| formula | symmetry | case | functional | remark | result |
|---|---|---|---|---|---|
| Si–a-Sr0.8Si0.2O1.2 interface | - | - | r²SCAN with hybrid band edges | a learned potential made the glass; this method failed its lab check | hole barrier 2.625 eV |
| AgCd2GaS4 | I-42m | Cd vacancy | DFT-HSE06 | further charges may be stable | transition level above valence band (+2/0) 0.52 eV; transition level below conduction band (+2/0) 1.58 eV; transition level above valence band (0/-2) 0.85 eV; transition level below conduction band (0/-2) 1.25 eV |
| Co4GeSi3 | R3 | double counting: fixed, bands: r2scan, kelvin: 600 | r²SCAN+DMFT at 600 K with a fixed double counting, paramagnetic | - | paramagnet's gap by DMFT 0.0 eV; mass enhancement by DMFT 1.30; electronic heat capacity coefficient γ by DMFT, per formula unit 4.3 mJ/(mol K²); paramagnet's largest lasting local moment along one axis by DMFT 0.08 μB; largest instantaneous local moment along one axis by DMFT 1.30 μB |
| IrYLaO5 | C2/m | - | DFT-r2SCAN | - | largest atomic moment 0.97 μB; magnetisation 0.00 T; lead of parallel spins over the best other order -64 meV per magnetic atom |
| colquiriite-type GaCaLiF6 | - | free carriers (electrons) | HSE06+SOC | - | highest power factor over relaxation time (300 K) 3.1 ×10¹⁰ W/(m K² s) |
| ordered Sn0.2Ge0.8S0.4Te0.6 | I4mm | - | PET-OMAD-S (machine-learned potential) | - | volume 24.7 Å³ per atom |
| CuTeF6 | P-1 | - | r²SCAN+U | - | field gradient Vzz (Cu) 29.4 ×10²¹ V/m²; field gradient's asymmetry (Cu) 0.05; quadrupole coupling size (Cu) 157 MHz; highest NQR line (Cu) 78.4 MHz; field gradient Vzz (Te) 9.29 ×10²¹ V/m²; field gradient's asymmetry (Te) 0.15 |
| Pt3SnS3Se5 | Pm | +1% biaxial strain in the (001) plane | r²SCAN+D3(BJ) | - | lattice constant a 6.429 Å; lattice constant b 3.718 Å; lattice constant c 10.89 Å; density 7.620 g/cm³; mean distance to the nearest neighbour 2.469 Å; shortest distance from Pt to its first shell of neighbours 2.411 Å |
| LiNb10O18 | P21/c | (011) surface, ending in NbO4 over Nb | DFT-r2SCAN | - | work function 4.04 eV |
| P63mc CdS(11-20) on C2/c SrSiO3(10-1) | - | - | r²SCAN+rVV10 with HSE06 band edges | - | valence offset (film less substrate) 2.22 eV; conduction offset (film less substrate) -2.05 eV |
| stannite CoCu2GeSe4 | - | - | DFT-HSE06 | - | theoretical least direct gap 1.33 eV |
| Np2NiRbS4 | Cmcm | - | DFT-r2SCAN | - | sizes of spin moments (with spin-orbit coupling, Ni) 0.58 μB; sizes of spin moments (with spin-orbit coupling, Np) 3.32 μB; net spin moment (with spin-orbit coupling) 6.75 μB per formula unit |
| ordered Ga0.75Al0.25Sb | P-43m | interstitial Ga, in the growth that favours it most | r²SCAN+rVV10 with HSE06 band edges | further charges may be stable | formation energy with Fermi level at valence band top (charge +2) 2.07 eV; formation energy with Fermi level at valence band top (charge +1) 1.50 eV; formation energy with Fermi level at valence band top (charge 0) 2.56 eV |
| ordered K0.25Na0.5Li0.25H | Cmcm | - | r²SCAN+SOC | - | valence spin splitting 0.00 meV; valence spin splitting coefficient α 0.00 eV Å; conduction spin splitting 0.00 meV; conduction spin splitting coefficient α 0.00 eV Å |
| InLa6Te5 | C2/m | - | r²SCAN+rVV10 | - | states at the Fermi level per eV per atom of its element (La 5d) 0.69; states at the Fermi level per eV per atom of its element (La 4f) 0.14; states at the Fermi level per eV per atom of its element (In 5s) 0.003; states at the Fermi level per eV per atom of its element (In 5p) 0.35; states at the Fermi level per eV per atom of its element (Te 5s) 0.004; states at the Fermi level per eV per atom of its element (Te 5p) 0.065 |
| tetragonal Mo5Si3 | I4/mcm | - | DFT-r2SCAN | - | mean Bader basin volume (Mo) 14.5 Å³; mean Bader basin volume (Si) 13.8 Å³ |